At the r2SCAN+rVV10 shifted to the HSE06 gap level, YLi₃Te₃ in No. 148 shows a calculated absorption onset relative to the band gap of 0.47 eV, a lowest photon energy with direct absorption coefficient α_dir ≥ 10 μm⁻¹ of 3.21 eV, a coefficient of direct absorption for 589 nm light of 0.00 per μm and an ideal PCE at 0.5 μm absorber thickness (direct transitions only) of 3.9 %.